formula  space group  method  result
NiBiAs  Pmn2<sub>1</sub>  r2SCAN  calculated E<sub>g</sub>^SOC 0.00 eV
La<sub>2</sub>Rh<sub>4</sub>InSn<sub>3</sub>  P-4m2  r2SCAN  calculated E<sub>g</sub>^SOC 0.00 eV
TaPt<sub>2</sub>Zn<sub>2</sub>  Cmmm  r2SCAN  calculated E<sub>g</sub>^SOC 0.00 eV
SrAu6Al  P4/mmm  r2SCAN  calculated E<sub>g</sub>^SOC 0.00 eV
PdPtAl  Pnma  r2SCAN  calculated E<sub>g</sub>^SOC 0.00 eV
Hf<sub>3</sub>V<sub>4</sub>P<sub>4</sub>  Immm  r2SCAN  calculated E<sub>g</sub>^SOC 0.00 eV
Mg<sub>7</sub>Cd<sub>8</sub>SnSi<sub>16</sub>P<sub>32</sub>  P2  r2SCANh  calculated E<sub>g</sub>^SOC 0.75 eV; volumetric mass density 3.24 g/cm^3; decomposition energy (negative if stable) 22 meV/atom
TaNbAu<sub>4</sub>  Cmmm  r2SCAN  calculated E<sub>g</sub>^SOC 0.00 eV
YbHgO<sub>2</sub>  R-3m  r2SCAN  calculated E<sub>g</sub>^SOC 0.00 eV
TiAuZn  P-6m2  r2SCAN  calculated E<sub>g</sub>^SOC 0.00 eV
Ba4Au3  C2/m  r2SCAN  calculated E<sub>g</sub>^SOC 0.00 eV
Tl6Te3S  C2/m  HSE06  calculated E<sub>g</sub>^SOC 0.00 eV